With SCAN, we obtain for Ta2HfMoP4 (Pmm2, orthorhombic) (remark: doubtful: it includes the strain energy of another functional's geometry) an E_form of -0.94 eV/atom.